crystal	space group	theory	result
C5H4ClNO	Fdd2	r2SCAN+rVV10	magnitude of C_Q(N) 3.95 MHz; highest ν_NQR(N) 3.04 MHz; Cl-site V_zz 34.6 ×10²¹ V/m²; η_Q(Cl) 0.14; magnitude of C_Q(Cl) 68.3 MHz; highest ν_NQR(Cl) 34.2 MHz
Cu3In2Sn3	R-3m	PBEsol	density of electronic states g(E) within roughly 0.2 eV on either side of the Fermi level 0.332 states/eV per atom